{"formula": "orthorhombic Ag₂SnS₂Te", "sg": "Cmc2₁, No. 36", "xc": "AM05", "unit cell volume (24 atoms) [Å³]": 640.8}
{"formula": "ε1-Cu₃Ge", "xc": "r2SCAN meta-GGA", "unit cell volume (8 atoms) [Å³]": 98.96, "volume per atom [Å³]": 12.37}
{"formula": "ZrRuNiZn", "sg": "Pmmm", "xc": "r2SCAN meta-GGA", "unit cell volume (Z = 1) [Å³]": 57.92}
{"formula": "triclinic Mg₄ZrTi₃O₁₂", "sg": "P-1, No. 2", "xc": "MACE-MPA-0 (machine-learned potential)", "unit cell volume [Å³]": 211.4, "number of formula units Z": 1}
{"formula": "orthorhombic IrBr₂I₂", "sg": "Cmmm, No. 65", "xc": "rev-vdW-DF2", "unit cell volume [Å³]": 286.6, "number of formula units Z": 2, "volume per atom [Å³]": 28.66}
{"formula": "hexagonal LaCdPb", "sg": "P6₃mc, No. 186", "xc": "LAK", "unit cell volume [Å³]": 187.5, "number of atoms in the cell": 6, "volume per atom [Å³]": 31.25}
{"formula": "orthorhombic In₂GaSb₃", "sg": "Cmc2₁, No. 36", "xc": "PET-MAD-S 1.6 (machine-learned potential)", "unit cell volume (24 atoms) [Å³]": 789.9}
{"formula": "tetragonal Sc₈SbO₄(AsO₄)₇", "sg": "I-42m, No. 121", "xc": "r2SCAN meta-GGA", "unit cell volume [Å³]": 1124, "number of formula units Z": 2}
{"formula": "cubic In₂Bi", "sg": "Fd-3m, No. 227", "xc": "DFT (PBE)", "unit cell volume (Z = 8) [Å³]": 713.1}
{"formula": "rhombohedral YInTe₃", "sg": "R3m, No. 160", "xc": "r2SCAN+rVV10", "unit cell volume (hexagonal axes) [Å³]": 529.7, "number of formula units Z": 3}
{"formula": "UO2(SeO3)", "sg": "P21/m", "xc": "DFT (PBE)", "unit cell volume (14 atoms) [Å³]": 237.9, "volume per atom [Å³]": 16.99}
{"formula": "Rb3Sc2UTe6", "sg": "C2/m", "xc": "r2SCAN+rVV10", "unit cell volume [Å³]": 850.8, "number of atoms in the cell": 24, "volume per atom [Å³]": 35.45}
{"formula": "tetragonal ordered Cs₀.₅K₀.₂₅Li₀.₂₅Br", "sg": "P4₂/mcm, No. 132", "xc": "r2SCAN+rVV10", "unit cell volume [Å³]": 590.9, "number of atoms in the cell": 16, "volume per atom [Å³]": 36.93}
{"formula": "orthorhombic VAu₂", "sg": "Immm, No. 71", "xc": "HSE06 hybrid DFT", "remark": "not the ground state; doubtful: it relaxed to a cell whose proportions differ from the given one's by over 8%", "unit cell volume (6 atoms) [Å³]": 103.5}
{"formula": "tetragonal Sr₂FeO₂F₂", "sg": "I4/mmm, No. 139", "xc": "r2SCAN+rVV10", "unit cell volume (14 atoms) [Å³]": 203.3}
{"formula": "BeMnSiO4", "sg": "I212121", "xc": "r2SCAN+U", "unit cell volume [Å³]": 271.6, "number of formula units Z": 4}
{"formula": "Sr8N4Se", "sg": "F-43m", "xc": "DFT (PBEsol)", "unit cell volume [Å³]": 1431, "number of atoms in the cell": 52}
{"formula": "MoP", "sg": "P-6m2", "xc": "SevenNet-l3i5 (machine-learned potential)", "unit cell volume [Å³]": 29.20, "number of formula units Z": 1}
{"formula": "fluorite-type LuH2", "sg": "Fm-3m", "xc": "HSE06 hybrid DFT", "unit cell volume [Å³]": 126.9, "number of formula units Z": 4, "volume per atom [Å³]": 10.57}
{"formula": "TaTi5C4Si2", "sg": "P-3m1", "xc": "DFT-LDA", "unit cell volume (Z = 1) [Å³]": 140.2}
{"formula": "cubic BaCaScTaO₆", "sg": "F-43m, No. 216", "xc": "r2SCAN meta-GGA", "unit cell volume (40 atoms) [Å³]": 539.8}
{"formula": "Gd2AgZn", "sg": "P4/mmm", "xc": "SevenNet-0 (machine-learned potential)", "unit cell volume [Å³]": 96.64, "number of atoms in the cell": 4}
{"formula": "In3Ga2Sb5", "sg": "Cm", "xc": "DFT (PBEsol)", "unit cell volume [Å³]": 642.3, "number of atoms in the cell": 20}
{"formula": "Na4In2SbAs", "sg": "P4/mmm", "xc": "DFT (PBEsol)", "unit cell volume [Å³]": 192.6, "number of formula units Z": 1}